[r2SCAN+U] AgCoPuCl6 (P-31c): ΔE_hull = 47 meV per atom, theoretical density = 4.55 g/cm^3
[r2SCAN+rVV10] Pb2PdBr6 (P21/c): ΔE_hull = 1 meV per atom, cohesive energy Ec = 3.01 eV/atom, theoretical density = 6.35 g/cm^3, ΔEf with SOC = -0.769 eV/atom
[r2SCAN+rVV10] AgBr2GaI2 (P1): ΔE_hull = 4 meV per atom, cohesive energy Ec = 2.63 eV/atom, theoretical density = 4.69 g/cm^3, ΔEf with SOC = -0.612 eV/atom
[r2SCAN+rVV10] Cd2ISb3 (C2/c): ΔE_hull = 0.0 meV per atom, cohesive energy Ec = 2.31 eV/atom, theoretical density = 6.03 g/cm^3, ΔEf with SOC = -0.219 eV/atom